Simulation summary

Task: estimate the r2SCAN with HSE06 band edges result for a H_i center in alpha-cristobalite GeO2 (in the growth that favours it most).
Answer: defect formation enthalpy with the Fermi energy at midgap 0.23 eV

Task: estimate the r2SCAN+rVV10 result for F-43m CdTe(100) on Pm-3m BaSnO3(100).
Answer: work of separation W_sep 0.860 J/m^2, shortest distance across the interface 2.23 Å and interface dipole Δ 0.650 eV

Task: estimate the r2SCAN meta-GGA result for Li3ErAs2 in No. 164.
Answer: mean atomic volume 17.1 A^3/atom

Q: What does r2SCAN+U give for BaCu8Mg2V6O26 in No. 6?
A: The formation energy per atom is -1.93 eV/atom.

Q: What does r2SCAN meta-GGA give for the (111) surface of L12 Mn3Ge in Pm-3m?
A: The adsorption energy E_ads of O at the r2SCAN level is -1.40 eV, the adsorption energy E_ads of C at the r2SCAN level is 2.32 eV and the difference in adsorption energies (C minus O) at the r²SCAN level is 3.72 eV.

Q: What does HSE06 hybrid DFT give for C5H3N2S2 in P21?
A: The calculated band gap is 1.54 eV.

Task: estimate the r2SCAN meta-GGA result for Pd4Cu5 in No. 71.
Answer: Bader volume averaged over Pd sites 15.3 Å³ and Bader volume averaged over Cu sites 11.3 Å³

Task: estimate the SG4 result for ScCuTe2 in No. 166.
Answer: calculated band gap 0.00 eV

Task: estimate the DFT (PBEsol) result for RbYRuH6 in No. 216.
Answer: minimum optical phonon frequency ω_min at the Γ point (imaginary modes negative) 75.05 cm^-1, ⟨ε∞⟩ 5.490, mean long-wavelength refractive index 2.343 and refractive index difference ne − no 0.000

Q: What does r2SCAN meta-GGA give for Pd4S in No. 114?
A: The free-carrier plasma frequency is 2.7 eV, the square root of the mean-square Fermi velocity is 0.29 ×10⁶ m/s, the Fermi-level density of states g(EF) summed over spin is 0.48 per eV per atom, the λe-ph is 0.36, the electron–phonon transport coupling constant λtr is 0.36 and the phonon energy at 50% of the integrated transport EPC strength λtr is 13 meV.

Task: estimate the HSE06 hybrid DFT result for BaSb2F12 in No. 2.
Answer: clamped-ion dielectric permittivity ε(∞) 2.16, refractive index n 1.47, linear birefringence 0.021, reflectance in the transparent region below the gap 0.036 and electronic polarizability αe 13.9 Å³ per formula unit

Task: estimate the optB86b-vdW result for Cs4Li2MgHfAs4 in No. 121.
Answer: mean atomic volume 29.6 A^3/atom

Task: estimate the GFN1-xTB (tight binding) result for ordered Si0.5Sn0.5 in No. 216.
Answer: bulk modulus B0 64 GPa

Task: estimate the r2SCAN meta-GGA result for LaGa3O6 in No. 194.
Answer: total magnetic moment per atom 0.00 μB per atom

Q: What does r2SCAN meta-GGA give for ZnGeAsP in No. 24?
A: The BTE-calculated LTC along the a axis at room temperature using r2SCAN is 22.28 W/mK, the phonon thermal conductivity along b at room temperature from r²SCAN Boltzmann transport calculations is 23.37 W/mK, the c-axis phonon thermal conductivity κph at room temperature (Boltzmann transport equation, r²SCAN meta-GGA) is 22.33 W/mK, the mean free path above which phonons carry half of the heat at room temperature (Boltzmann transport, r²SCAN) is 297.3 nm, the r2SCAN-BTE orientationally averaged lattice thermal conductivity at room temperature in the isotopically pure limit is 23.60 W/mK and the 4-phonon to total scattering rate ratio for heat-carrying modes (phonon BTE, r2SCAN, 300 K) is 8.0 %.

Task: estimate the r2SCAN meta-GGA result for the L21 ScAg2In(111) surface (terminated by Ag over In).
Answer: WF 3.82 eV

Q: What does SevenNet-l3i5 (machine-learned potential) give for CuZnSn2O6 in No. 146?
A: The minimum optical phonon frequency ω_min at the Γ point (imaginary modes negative) is 98.50 cm^-1.

Task: estimate the r2SCAN meta-GGA result for Ca2Rh in No. 225.
Answer: CIELAB lightness L* 78, CIELAB a* (+ red, − green) -4, yellowness (b*) 14 and C* 15

Task: estimate the r2SCAN+rVV10 result for MgBe3Se4 in No. 6.
Answer: calculated band gap 3.54 eV

Q: What does r2SCAN meta-GGA give for CsNaNbOF5 in No. 60?
A: The formation energy per atom is -3.25 eV/atom.

Q: What does r2SCAN+U give for Ni3PtO2(BO3)2 in No. 12?
A: The vibrational Helmholtz energy A_vib at 50 K is 91 meV atom⁻¹, the vibrational Helmholtz energy A_vib at 100 K is 90 meV atom⁻¹, the vibrational Helmholtz energy A_vib at 200 K is 84 meV atom⁻¹, the vibrational Helmholtz energy A_vib at 298 K is 72 meV atom⁻¹, the vibrational Helmholtz energy A_vib at 600 K is 4 meV atom⁻¹ and the vibrational Helmholtz energy A_vib at 1000 K is -139 meV atom⁻¹.

Task: estimate the r2SCAN meta-GGA result for La2Ir2Sn in C2/c.
Answer: ε2^inter(0.5 eV) 62, ε2^inter(0.75 eV) 34, ε2^inter(1 eV) 32, ε2^inter(1.25 eV) 25, ε2^inter(1.5 eV) 22 and ε2^inter(2 eV) 19

Task: estimate the HSE06+D3 result for ordered Zr0.75Ti0.25S2 in No. 166 (at 4 GPa).
Answer: lattice constant a 7.089 Å, unit-cell edge length c 16.91 Å, calculated density 3.914 g/cm³, mean distance to the closest neighbouring atom 2.460 Å, shortest Zr–neighbor distance in the first coordination shell 2.515 Å and maximum first-shell Zr–neighbour separation r_max 2.529 Å

Task: estimate the r2SCAN+U result for MnIn(BO3)2 in No. 2.
Answer: principal EFG component Vzz at the Mn site -4.84 ×10²¹ V/m², asymmetry parameter η of the Mn EFG tensor 0.16, size of the Mn NMR quadrupolar coupling CQ 38.6 MHz, highest NQR transition frequency for Mn 11.5 MHz, principal EFG component Vzz at the In site -10.0 ×10²¹ V/m² and asymmetry parameter η of the In EFG tensor 0.19

Q: What does r2SCAN meta-GGA give for Mo12Ga2AlSi in No. 47?
A: The Mo 4d partial density of states at the Fermi level per eV per Mo atom is 0.55, the Ga 4s partial density of states at the Fermi level per eV per Ga atom is 0.011, the Ga 4p partial density of states at the Fermi level per eV per Ga atom is 0.13, the Al 3p partial density of states at the Fermi level per eV per Al atom is 0.16 and the Si 3p partial density of states at the Fermi level per eV per Si atom is 0.14.

Q: What does r2SCAN meta-GGA give for CaPtAl in No. 57?
A: The bulk modulus B0 is 79 GPa.

Q: What does r2SCAN+SOC give for MgHgSn2P4 in No. 82 (remark: The undoped crystal's own electrons and holes change the coefficient by 10 μV/K or more up to 10¹⁸ per cm³ at 900 K, and the second set's often at heavier doping and lower temperature too. Those values hang on the gap, and on giving electrons and holes the same relaxation time. r2SCAN usually makes a gap too narrow. HSE06 gives these bands a gap of 1.33 eV)?
A: The intrinsic S at T = 600 K (DOS scattering model) is -800 μV/K and the intrinsic S at T = 900 K (DOS scattering model) is -518 μV/K.

Q: What does r2SCAN meta-GGA give for 6H-perovskite Ba3ZrIr2O9?
A: The bulk modulus B0 is 153 GPa.

Q: What does r2SCAN meta-GGA give for the Sc3IrAg2(100) surface in No. 65 (terminated by Sc3IrAg2 over Sc3IrAg2)?
A: The WF is 3.58 eV.

Q: What does HSE06 hybrid DFT give for the NbIrS4(001) surface in No. 31 (terminated by 2 S over 2 S and Nb2Ir2, from the bulk band edges)?
A: The surface ionization energy is 6.18 eV.

Q: What does HSE06 hybrid DFT give for Cs3BeF5 in I4/mcm?
A: The calculated band gap is 8.04 eV.

Task: estimate the HSE06 hybrid DFT result for Al3AsSb2 in No. 156 (at 1 GPa).
Answer: calculated direct gap Eg,dir 1.155 eV